DFT results

Q: What does Boltzmann equation in r2SCAN give for Y3InN2 in P63/mmc (remark: without scattering by electrons; metallic, and in good metals electrons carry most of the heat; the lattice part leaves out scattering by electrons, so may be too high)?
A: The electronic contribution to the thermal conductivity (WF law, PBEsol, 300 K) is 27.00 W/mK, the maximum-to-minimum directional phonon thermal conductivity ratio at room temperature from the r²SCAN functional is 1.85, the smallest principal value of the lattice thermal conductivity tensor at room temperature calculated with the r²SCAN functional is 3.23 W/mK and the average κ_L at room temperature (BTE, r2SCAN) is 5.06 W/mK.

Q: What does r²SCAN give for CsCl-type LaIn (remark: metallic, and in good metals electrons carry most of the heat)?
A: The carrier thermal conductivity at room temperature according to the Wiedemann–Franz law is 16 W/mK, the bulk modulus divided by modulus of rigidity is 2.33, the longitudinal sound velocity is 3.46 km/s, the sound velocity v_T (shear mode) is 1.81 km/s, the average sound velocity is 2.02 km/s, the Debye temperature T_D is 192 K and the minimum lattice thermal conductivity is 0.40 W/mK.

Task: estimate the r²SCAN result for Zr₆CN₅ in C2/m (remark: metallic, and in good metals electrons carry most of the heat).
Answer: carrier thermal conductivity at room temperature according to the Wiedemann–Franz law 43 W/mK, bulk modulus divided by modulus of rigidity 1.57, longitudinal sound velocity 8.15 km/s, sound velocity v_T (shear mode) 4.79 km/s, average sound velocity 5.30 km/s, Debye temperature T_D 685 K and minimum lattice thermal conductivity 1.9 W/mK

Task: estimate the r2SCAN+rVV10 result for Y2TeS in R-3m (remark: metallic, and in good metals electrons carry most of the heat).
Answer: electronic thermal conductivity at room temperature from the Wiedemann–Franz law (r2SCAN) 12 W/mK, bulk modulus divided by modulus of rigidity 1.96, longitudinal sound velocity 4.91 km/s, sound velocity v_T (shear mode) 2.70 km/s, average sound velocity 3.01 km/s, Debye temperature T_D 308 K and minimum lattice thermal conductivity 0.68 W/mK

Task: estimate the r²SCAN result for Y₃Mg₃PtSi₂ in P-62m (remark: metallic, and in good metals electrons carry most of the heat).
Answer: carrier thermal conductivity at room temperature according to the Wiedemann–Franz law 16 W/mK, bulk modulus divided by modulus of rigidity 1.44, longitudinal sound velocity 5.53 km/s, sound velocity v_T (shear mode) 3.32 km/s, average sound velocity 3.67 km/s, Debye temperature T_D 394 K and minimum lattice thermal conductivity 0.88 W/mK

Task: estimate the r²SCAN result for TaRu₃ in P-6m2 (evaluated at temperature T = 300 K) (remark: metallic, and in good metals electrons carry most of the heat; the lattice part leaves out scattering by electrons, so may be too high).
Answer: carrier thermal conductivity at room temperature according to the Wiedemann–Franz law 32 W/mK, a-axis phonon thermal conductivity κ_ph 16 W/mK, lattice thermal conductivity along the b axis 16 W/mK and lattice thermal conductivity along [001] 6.4 W/mK

Task: estimate the r2SCAN+rVV10 result for In3Se4 in R-3m (at 300 K) (remark: metallic, and in good metals electrons carry most of the heat; the lattice part leaves out scattering by electrons, so may be too high).
Answer: electronic thermal conductivity at room temperature from the Wiedemann–Franz law (r2SCAN) 7.4 W/mK, lattice component of thermal conductivity (κ_l) 0.88 W/mK, lattice thermal conductivity without isotope scattering 0.89 W/mK, κ_lat (grain size 100 nm) 0.77 W/mK, lattice thermal diffusivity 0.55 mm²/s, isochoric volumetric heat capacity 1.59 MJ/(m³ K) and specific-heat-weighted anharmonic phonon linewidth in percent of frequency 4.2

Q: What does r²SCAN give for Y₄PdGa₁₂ in Im-3m (remark: metallic, and in good metals electrons carry most of the heat)?
A: The carrier thermal conductivity at room temperature according to the Wiedemann–Franz law is 27 W/mK, the bulk modulus divided by modulus of rigidity is 1.47, the longitudinal sound velocity is 4.91 km/s, the sound velocity v_T (shear mode) is 2.93 km/s, the average sound velocity is 3.25 km/s, the Debye temperature T_D is 365 K and the minimum lattice thermal conductivity is 0.85 W/mK.

Q: What does r²SCAN give for MgTi₃N in Pm-3m (remark: metallic, and in good metals electrons carry most of the heat)?
A: The carrier thermal conductivity at room temperature according to the Wiedemann–Franz law is 19 W/mK, the bulk modulus divided by modulus of rigidity is 1.74, the longitudinal sound velocity is 7.98 km/s, the sound velocity v_T (shear mode) is 4.55 km/s, the average sound velocity is 5.06 km/s, the Debye temperature T_D is 616 K and the minimum lattice thermal conductivity is 1.6 W/mK.

Task: estimate the r²SCAN result for NiPdSn₄ in P4/mmm (remark: metallic, and in good metals electrons carry most of the heat).
Answer: carrier thermal conductivity at room temperature according to the Wiedemann–Franz law 64 W/mK, bulk modulus divided by modulus of rigidity 3.08, longitudinal sound velocity 3.99 km/s, sound velocity v_T (shear mode) 1.90 km/s, average sound velocity 2.13 km/s, Debye temperature T_D 229 K and minimum lattice thermal conductivity 0.56 W/mK

Task: estimate the r²SCAN result for L21 Cu₂ZrAl (remark: metallic, and in good metals electrons carry most of the heat).
Answer: carrier thermal conductivity at room temperature according to the Wiedemann–Franz law 44 W/mK, bulk modulus divided by modulus of rigidity 2.55, longitudinal sound velocity 5.61 km/s, sound velocity v_T (shear mode) 2.85 km/s, average sound velocity 3.19 km/s, Debye temperature T_D 386 K and minimum lattice thermal conductivity 1.0 W/mK

Q: What does r²SCAN give for CuAl2-type Ta₂Ni in I4/mcm (remark: metallic, and in good metals electrons carry most of the heat)?
A: The carrier thermal conductivity at room temperature according to the Wiedemann–Franz law is 18 W/mK, the bulk modulus divided by modulus of rigidity is 2.36, the longitudinal sound velocity is 4.91 km/s, the sound velocity v_T (shear mode) is 2.55 km/s, the average sound velocity is 2.86 km/s, the Debye temperature T_D is 342 K and the minimum lattice thermal conductivity is 0.90 W/mK.

Q: What does r²SCAN give for HfCuSiAs in P4/nmm (remark: metallic, and in good metals electrons carry most of the heat)?
A: The carrier thermal conductivity at room temperature according to the Wiedemann–Franz law is 46 W/mK, the bulk modulus divided by modulus of rigidity is 1.68, the longitudinal sound velocity is 5.20 km/s, the sound velocity v_T (shear mode) is 3.00 km/s, the average sound velocity is 3.33 km/s, the Debye temperature T_D is 394 K and the minimum lattice thermal conductivity is 0.99 W/mK.

Q: What does r²SCAN give for Ni₄AuAl₃ in P4/mmm (remark: metallic, and in good metals electrons carry most of the heat)?
A: The carrier thermal conductivity at room temperature according to the Wiedemann–Franz law is 93 W/mK, the bulk modulus divided by modulus of rigidity is 2.86, the longitudinal sound velocity is 5.52 km/s, the sound velocity v_T (shear mode) is 2.70 km/s, the average sound velocity is 3.03 km/s, the Debye temperature T_D is 391 K and the minimum lattice thermal conductivity is 1.1 W/mK.

Q: What does r²SCAN give for Y₂IrGa in P2₁/m (remark: metallic, and in good metals electrons carry most of the heat)?
A: The carrier thermal conductivity at room temperature according to the Wiedemann–Franz law is 10 W/mK, the bulk modulus divided by modulus of rigidity is 4.05, the longitudinal sound velocity is 3.77 km/s, the sound velocity v_T (shear mode) is 1.63 km/s, the average sound velocity is 1.84 km/s, the Debye temperature T_D is 194 K and the minimum lattice thermal conductivity is 0.49 W/mK.

Q: What does r²SCAN give for V2Ru3Zn in P4/mmm (remark: metallic, and in good metals electrons carry most of the heat)?
A: The carrier thermal conductivity at room temperature according to the Wiedemann–Franz law is 21 W/mK, the bulk modulus divided by modulus of rigidity is 2.11, the longitudinal sound velocity is 6.34 km/s, the sound velocity v_T (shear mode) is 3.42 km/s, the average sound velocity is 3.82 km/s, the Debye temperature T_D is 479 K and the minimum lattice thermal conductivity is 1.3 W/mK.